Calculated properties

With r2SCAN+rVV10, we obtain for amorphous 68.2SiO2–17.6Al2O3–14.1ZrO2 (mol%) (remark: a learned potential made the glass; this method failed its lab check; its conductivities tend to be low) a κ at 300 K in the Allen-Feldman model of 0.808 W m-1 K-1 and a thermal diffusivity D at T = 300 K of 0.444 mm²/s.
With r2SCAN+rVV10, we obtain for amorphous Hf35Al31Si26Zr8 oxide (remark: a learned potential made the glass; this method failed its lab check; its conductivities tend to be low) a κ at 300 K in the Allen-Feldman model of 0.765 W m-1 K-1 and a thermal diffusivity D at T = 300 K of 0.338 mm²/s.
Calculations on amorphous P10Te90 with r2SCAN+rVV10 (remark: a learned potential made the glass; this method failed its lab check; its conductivities tend to be low) yield a κ at 300 K in the Allen-Feldman model of 0.150 W m-1 K-1 and a thermal diffusivity D at T = 300 K of 0.131 mm²/s.
With r2SCAN+rVV10, we obtain for amorphous 48.4Ta2O5–41.3TiO2–10.3La2O3 (mol%) (remark: a learned potential made the glass; this method failed its lab check; its conductivities tend to be low) a κ at 300 K in the Allen-Feldman model of 0.716 W m-1 K-1 and a thermal diffusivity D at T = 300 K of 0.316 mm²/s.
Calculations on amorphous C43H26B23Si8 (2.093 g/cc) with r2SCAN+rVV10 (remark: a learned potential made the glass; this method failed its lab check; its conductivities tend to be low) yield a κ at 300 K in the Allen-Feldman model of 1.02 W m-1 K-1 and a thermal diffusivity D at T = 300 K of 0.502 mm²/s.
With r2SCAN+rVV10, we obtain for amorphous Si50H33N17 (1.855 g/cc) (remark: a learned potential made the glass; this method failed its lab check; its conductivities tend to be low) a κ at 300 K in the Allen-Feldman model of 0.467 W m-1 K-1 and a thermal diffusivity D at T = 300 K of 0.291 mm²/s.
With r2SCAN+rVV10, we obtain for amorphous B60N40 at 2.316 g/cm³ (remark: a learned potential made the glass; this method failed its lab check; its conductivities tend to be low) a κ at 300 K in the Allen-Feldman model of 1.52 W m-1 K-1 and a thermal diffusivity D at T = 300 K of 0.723 mm²/s.
With r2SCAN+rVV10, we obtain for amorphous 40.9Al2O3–48.5HfO2–10.6Ta2O5 (mol%) (remark: a learned potential made the glass; this method failed its lab check; its conductivities tend to be low) a κ at 300 K in the Allen-Feldman model of 0.874 W m-1 K-1 and a thermal diffusivity D at T = 300 K of 0.358 mm²/s.